* CsCaHCl2 (No. 123): r2SCAN+rVV10 unit cell volume 134.2 Å³, number of atoms in the cell 5